DFT results

r2SCAN predicts that MgCo6SbAs3 (P-6m2) has a volume of 13.8 Å³/atom.

r2SCAN+rVV10 with HSE06 band edges gives Fd-3m TiW(111) [bcc (111)] on Fm-3m Li3Sb(111) (remark: this method failed a lab check: a barrier's change between two metals on one substrate) an electron barrier of 1.04 eV and a hole barrier of -0.0130 eV.

HSE06 + spin-orbit coupling predicts that free carriers (electrons) in Zn2Sn2As3N (C2) has a Seebeck coefficient at 900 K (doping 1e+18 per cm³) of -131 μV/K and a Seebeck coefficient at 900 K (doping 1e+19 per cm³) of -131 μV/K.

r2SCAN gives HgMnGeS3 (Cmcm) a nearest neighbours (Mn–S) of 2.36 Å, a nearest neighbours (Ge–S) of 2.38 Å and a nearest neighbours (Hg–Ge) of 2.85 Å.

r2SCAN predicts that HfPt12Sn3 (P4/mmm) has a mean Bader charge (Hf) of 2.02 e, a mean Bader charge (Pt) of -0.47 e and a mean Bader charge (Sn) of 1.23 e.

r2SCAN predicts that NiIrGe2 (Pmn21) has an interband ε2 (0.5 eV) of 4.9, an interband ε2 (0.75 eV) of 12, an interband ε2 (1 eV) of 24, an interband ε2 (1.25 eV) of 30, an interband ε2 (1.5 eV) of 28 and an interband ε2 (2 eV) of 22.

r2SCAN+rVV10 gives Cs2SnS4 (C2/m) a formation energy of -0.98 eV/atom.

HSE06 predicts that Ca2Al2Hf2O9 (Pbcn) has a calculated least direct gap of 6.84 eV, a calculated band gap with spin-orbit coupling of 6.84 eV and a calculated least direct gap with spin-orbit coupling of 6.84 eV.